Task: estimate the r²SCAN+rVV10 result for BaAg2TeSe4 (I222).
Answer: solar-weighted absorptance of an optically thick sample 62 %, visible light transmission (VLT) through a 10 nm film 46 %, spectral extent of optical hyperbolicity 0.00 eV and average imaginary part of the interband relative permittivity (800–2500 nm) 6.9

Task: estimate the DFT-r2SCAN result for PtCaP (P2$_1$3, #198).
Answer: solar-weighted absorptance of an optically thick sample 53 %, visible light transmission (VLT) through a 10 nm film 32 % and average imaginary part of the interband relative permittivity (800–2500 nm) 27

Task: estimate the r²SCAN+rVV10 result for InBaAs (Pnma, #62).
Answer: solar-weighted absorptance of an optically thick sample 60 %, visible light transmission (VLT) through a 10 nm film 27 %, spectral extent of optical hyperbolicity 0.00 eV and average imaginary part of the interband relative permittivity (800–2500 nm) 6.8

Task: estimate the DFT-r2SCAN result for Ag4TeSe (Amm2).
Answer: solar-weighted absorptance of an optically thick sample 65 %, visible light transmission (VLT) through a 10 nm film 47 %, spectral extent of optical hyperbolicity 0.00 eV and average imaginary part of the interband relative permittivity (800–2500 nm) 7.1

Task: estimate the DFT-r2SCAN result for copper gallium diselenide (CuGaSe$_2$) (P3m1, #156).
Answer: solar-weighted absorptance of an optically thick sample 74 %, visible light transmission (VLT) through a 10 nm film 58 %, spectral extent of optical hyperbolicity 0.02 eV and average imaginary part of the interband relative permittivity (800–2500 nm) 1.9

Q: What does r²SCAN+rVV10 give for SnHg$_2$Cs$_2$Br$_4$ (I4/mmm, #139)?
A: The solar-weighted absorptance of an optically thick sample is 66 %, the visible light transmission (VLT) through a 10 nm film is 81 %, the spectral extent of optical hyperbolicity is 1.41 eV and the average imaginary part of the interband relative permittivity (800–2500 nm) is 7.4.

Q: What does DFT-r2SCAN give for Pd$_2$La$_2$SbAs (P$\bar{6}$m2, #187)?
A: The solar-weighted absorptance of an optically thick sample is 53 %, the visible light transmission (VLT) through a 10 nm film is 30 %, the spectral extent of optical hyperbolicity is 0.00 eV and the average imaginary part of the interband relative permittivity (800–2500 nm) is 8.7.

Task: estimate the r²SCAN+rVV10 result for NaI$_2$ (C2/c, #15).
Answer: solar-weighted absorptance of an optically thick sample 56 %, spectral extent of optical hyperbolicity 3.64 eV and average imaginary part of the interband relative permittivity (800–2500 nm) 0.02